compound	symmetry	theory	result
SrZnOSe	Cmc2_1	r2SCAN meta-GGA	m_e*[100] 0.20 m0; electron effective mass along b 0.25 m0; electron effective mass along c 0.34 m0
C13H18O3	P2_1	r2SCAN+rVV10	electron effective mass along b 5.4 m0; m_e*[100] 8.6 m0; conduction-band effective mass normal to the (001) plane 41 m0
Li5CrBr8	Cmmm	r2SCAN+U	electron effective mass along c 2.0 m0; m_e*[100] 2.3 m0
K3Y3ZrS8	R-3m	r2SCAN+rVV10	electron effective mass in the ab plane 0.63 m0; electron effective mass along c 1.6 m0
Li2CuRuF8	Cmmm	r2SCAN meta-GGA	electron effective mass along b 19 m0; m_e*[100] 20 m0
C13H13ClN4O	P-1	r2SCAN+rVV10	electron effective mass along a direction 6° from [100] 3.0 m0; electron effective mass at 20° from the normal to the ac plane 7.9 m0; conduction-band effective mass at 20° from the c axis 33 m0
Sc2PoS2	Immm	r2SCAN+rVV10	electron effective mass along c 0.40 m0; electron effective mass along b 0.70 m0; m_e*[100] 1.1 m0
Na2CuPS4	I-4	r2SCAN meta-GGA	electron effective mass in the ab plane 3.7 m0; electron effective mass along c 1.2 m0
C7H2F4N2O	P2_1/c	r2SCAN+rVV10	electron m* at 13° relative to the a–b plane normal 0.69 m0; electron effective mass along b 0.71 m0; electron effective mass along a direction 13° from [100] 0.80 m0
C18H28N4O2S2Si	P-1	r2SCAN+rVV10	CB effective mass m_e* at 14° from the a* direction 4.5 m0; electron effective mass at 19° from the normal to the ac plane 12 m0; conduction-band effective mass at 11° from the c axis 25 m0
K3Tm2BiSe6	C2/m	r2SCAN+rVV10	electron m* at 15° relative to the a–b plane normal 0.61 m0; electron effective mass along b 0.80 m0; electron effective mass along a direction 15° from [100] 0.97 m0
CuInZrSe3	P2_1/m	r2SCAN meta-GGA	electron effective mass along b 0.38 m0; electron effective mass along a direction 15° from [100] 1.6 m0; electron m* at 15° relative to the a–b plane normal 8.1 m0